| Compound | Functional | Remark | S_vib(300 K) [k_B per atom] | Zero-point energy (ZPE) [meV per atom] |
|---|---|---|---|---|
| amorphous silicon lithium oxide (Li/(Si+Li) = 0.28) | r²SCAN+rVV10 | a learned potential made the glass | 1.76 | 99.0 |
| amorphous Fe–Zr–B (63 at.% Fe, 15 at.% Zr and 22 at.% B) | r2SCAN meta-GGA | a learned potential made the glass | 3.10 | 48.0 |
| amorphous indium tin zinc gallium oxide (Sn/(In+Sn+Zn+Ga) = 0.24, Zn/(In+Sn+Zn+Ga) = 0.2, Ga/(In+Sn+Zn+Ga) = 0.1) | r²SCAN+rVV10 | a learned potential made the glass | 2.60 | 63.1 |
| amorphous Sb39Se40Te21 | r²SCAN+rVV10 | a learned potential made the glass | 5.66 | 19.8 |